Computed values

Formula  Space group  Case  Functional  Frequency below which heat is carried (50%) [cm-1]  Frequency below which heat is carried (90%) [cm-1]
Co5MnSe8  #216  T/K = 600  DFT-r2SCAN  56  134
9R-barium manganite  -  T/K = 600  r2SCAN+U  61  353
Zr2Pd2GaSb  #122  T/K = 300  DFT-r2SCAN  61  130
YScIrO6  #163  T/K = 300  DFT-r2SCAN  62  141
Ru2SbAs3  Pm  at 600 K  DFT-r2SCAN  95  188
CuScSnS4  #74  T/K = 600  DFT-r2SCAN  39  108
SrAuScS3  P21/m  at 300 K  DFT-r2SCAN  54  176
FeGa2Se4  #111  T/K = 600  DFT-r2SCAN  43  91
SrCaF4  R-3m  at 300 K  DFT-r2SCAN  76  244
HoNiBi  F-43m  at 300 K  DFT-r2SCAN  67  119
MnTiO3  Cmcm  at 300 K  r2SCAN+U  56  430
Zr2S  Pnnm  at 600 K  DFT-r2SCAN  69  131